cupric oxide (CuO) [P4_2/mmc] by r²SCAN => isochoric molar heat capacity at 50 K 6.0 J/(mol K), isochoric molar heat capacity at 100 K 16.4 J/(mol K), isochoric molar heat capacity at 200 K 31.6 J/(mol K), isochoric molar heat capacity at 298 K 39.4 J/(mol K), isochoric molar heat capacity at 600 K 46.8 J/(mol K), isochoric molar heat capacity at 1000 K 48.8 J/(mol K); vs measured: CuO (C2/c): heat capacity 42.2 J/(mol K) (298 K, printed as molar C_V)
Na2AlSi3O8(OH) [P-1] by r²SCAN => isochoric molar heat capacity at 50 K 38 J/(mol K), isochoric molar heat capacity at 100 K 104 J/(mol K), isochoric molar heat capacity at 200 K 194 J/(mol K), isochoric molar heat capacity at 298 K 250 J/(mol K), isochoric molar heat capacity at 600 K 334 J/(mol K), isochoric molar heat capacity at 1000 K 371 J/(mol K)
Sr4Pd2In3 [C2/m] by r²SCAN => formation energy relative to the convex hull 79 meV atom⁻¹, cohesive energy per atom 3.07 eV atom⁻¹, D(EF) 0.45 per eV per atom, unenhanced Sommerfeld coefficient γ 9.45 mJ/(mol K²), calculated density 5.46 g cm⁻³
Ti3InN [Pm-3m] by GGA-PBEsol => lowest optical-branch frequency at the BZ center (negative for an imaginary mode) 171.1 cm-1, average linear CTE at 300 K 7.720 ppm/K, macroscopic Grüneisen parameter at 300 K 1.578, Cp at 300 K 107.10 J/(mol K), S at 298.15 K 125.15 J/(mol K)
La2Ag4Ga3Sn [P-4m2] by r²SCAN => formation energy relative to the convex hull 85 meV atom⁻¹, cohesive energy per atom 3.53 eV atom⁻¹, D(EF) 0.51 per eV per atom, unenhanced Sommerfeld coefficient γ 12.0 mJ/(mol K²), calculated density 7.84 g cm⁻³, formation energy with SOC -0.422 eV atom⁻¹
HfTiZn17 [R3m] by r²SCAN => formation energy relative to the convex hull 30 meV atom⁻¹, cohesive energy per atom 2.00 eV atom⁻¹, D(EF) 0.28 per eV per atom, unenhanced Sommerfeld coefficient γ 12.5 mJ/(mol K²), calculated density 8.05 g cm⁻³, formation energy with SOC -0.098 eV atom⁻¹
ZrSi2O6 [C2/c] by harmonic phonons in HSE06 (as a correction to r2SCAN's) => S_vib (298 K, HSE06) 132.3 J/(mol K), HSE06 harmonic constant-volume heat capacity CV at 298 K 143.1 J/(mol K), ω_upper/ω_lower of the lowest phonon gap (HSE06, 1 if none) 1.02, HSE06 highest zone-center phonon frequency without the non-analytical correction 1116 cm-1, wavenumber of the largest imaginary mode at the HSE06 level (written as negative, 0 if absent) 0 cm-1, minimum Γ-point optical mode frequency with the HSE06 hybrid functional (imaginary modes negative) 100 cm-1
TiFePt6 [P4/mmm] by r²SCAN => formation energy relative to the convex hull 0.0 meV atom⁻¹, cohesive energy per atom 6.06 eV atom⁻¹, D(EF) 0.48 per eV per atom, unenhanced Sommerfeld coefficient γ 9.04 mJ/(mol K²), calculated density 17.81 g cm⁻³, formation energy with SOC -0.609 eV atom⁻¹
GdTa3O9 [C2/m] by r²SCAN => vibrational entropy S_vib at T = 50 K 18 J/(mol K), vibrational entropy S_vib at T = 100 K 65 J/(mol K), vibrational entropy S_vib at T = 200 K 166 J/(mol K), vibrational entropy S_vib at T = 298 K 254 J/(mol K), vibrational entropy S_vib at T = 600 K 446 J/(mol K), vibrational entropy S_vib at T = 1000 K 603 J/(mol K)
Sr5In2Ge [I4/mcm] by r²SCAN => formation energy relative to the convex hull 84 meV atom⁻¹, cohesive energy per atom 2.67 eV atom⁻¹, D(EF) 0.72 per eV per atom, unenhanced Sommerfeld coefficient γ 13.52 mJ/(mol K²), calculated density 4.14 g cm⁻³
MgPt2 [I4_1/amd] by r²SCAN => formation energy relative to the convex hull 0.0 meV atom⁻¹, cohesive energy per atom 5.08 eV atom⁻¹, D(EF) 0.37 per eV per atom, unenhanced Sommerfeld coefficient γ 2.58 mJ/(mol K²), calculated density 14.93 g cm⁻³, formation energy with SOC -0.688 eV atom⁻¹
YTeF [P4/nmm] by r2SCAN+rVV10 => vibrational entropy S_vib at T = 50 K 10.8 J/(mol K), vibrational entropy S_vib at T = 100 K 35.4 J/(mol K), vibrational entropy S_vib at T = 200 K 75.9 J/(mol K), vibrational entropy S_vib at T = 298 K 103.2 J/(mol K), vibrational entropy S_vib at T = 600 K 153.9 J/(mol K), vibrational entropy S_vib at T = 1000 K 191.7 J/(mol K)
Ba9In3O2 [P-3m1] by r²SCAN => formation energy relative to the convex hull 33 meV atom⁻¹, cohesive energy per atom 3.30 eV atom⁻¹, D(EF) 0.95 per eV per atom, unenhanced Sommerfeld coefficient γ 31.2 mJ/(mol K²), calculated density 5.13 g cm⁻³
Mn4Ga4AlIn3 [Imm2] by PBEsol+DMFT (remark: not the ground state) => Sommerfeld coefficient 162.8 mJ/(mol K²)
Zr5Ru4Pd [P4/mmm] by r²SCAN => formation energy relative to the convex hull 30 meV atom⁻¹, cohesive energy per atom 6.46 eV atom⁻¹, D(EF) 0.53 per eV per atom, unenhanced Sommerfeld coefficient γ 12.4 mJ/(mol K²), calculated density 9.12 g cm⁻³
Mo3Ga8 [C2/m] by r²SCAN => formation energy relative to the convex hull 31 meV atom⁻¹, cohesive energy per atom 3.75 eV atom⁻¹, D(EF) 0.05 per eV per atom, unenhanced Sommerfeld coefficient γ 1.4 mJ/(mol K²), calculated density 8.49 g cm⁻³
Y6RuPd5 [Cmmm] by r²SCAN => formation energy relative to the convex hull 32 meV atom⁻¹, cohesive energy per atom 5.10 eV atom⁻¹, D(EF) 0.54 per eV per atom, unenhanced Sommerfeld coefficient γ 15.4 mJ/(mol K²), calculated density 7.66 g cm⁻³
Y2RhGa [P4/mmm] by r²SCAN => formation energy relative to the convex hull 61 meV atom⁻¹, cohesive energy per atom 4.89 eV atom⁻¹, D(EF) 0.55 per eV per atom, unenhanced Sommerfeld coefficient γ 5.24 mJ/(mol K²), calculated density 6.79 g cm⁻³
NaLa12Sn2VO24 [R3], temperature: 300 by PET-MAD, anharmonic (SCPH), at 300 K, on a structure that the potential relaxed and DFT didn't => SCPH atomic volume at 300 K using a machine learning interatomic potential 17.14 Å³/atom, MLP-based SCPH phonon entropy Sph at 300 K 1024 J/(mol K)
Rh2ZnSn [P4/mmm] by r²SCAN => formation energy relative to the convex hull 45 meV atom⁻¹, cohesive energy per atom 4.39 eV atom⁻¹, D(EF) 0.30 per eV per atom, unenhanced Sommerfeld coefficient γ 2.80 mJ/(mol K²), calculated density 10.79 g cm⁻³, formation energy with SOC -0.481 eV atom⁻¹
Ba4Ir3TaO12 [R-3m] by r²SCAN => isochoric molar heat capacity at 50 K 94 J/(mol K), isochoric molar heat capacity at 100 K 202 J/(mol K), isochoric molar heat capacity at 200 K 332 J/(mol K), isochoric molar heat capacity at 298 K 400 J/(mol K), isochoric molar heat capacity at 600 K 468 J/(mol K), isochoric molar heat capacity at 1000 K 488 J/(mol K)
VFe2S4 [Cm] by PBEsol+DMFT => Sommerfeld coefficient 19.684 mJ/(mol K²)
PdPtBi4 [P4/mmm] by r2SCAN+rVV10 => formation energy relative to the convex hull 36 meV atom⁻¹, cohesive energy per atom 3.67 eV atom⁻¹, D(EF) 0.33 per eV per atom, unenhanced Sommerfeld coefficient γ 4.62 mJ/(mol K²), calculated density 12.16 g cm⁻³, formation energy with SOC -0.126 eV atom⁻¹
LaAs3 [C2/m] by r²SCAN => formation energy relative to the convex hull 92 meV atom⁻¹, cohesive energy per atom 3.97 eV atom⁻¹, D(EF) 0.31 per eV per atom, unenhanced Sommerfeld coefficient γ 2.96 mJ/(mol K²), calculated density 6.36 g cm⁻³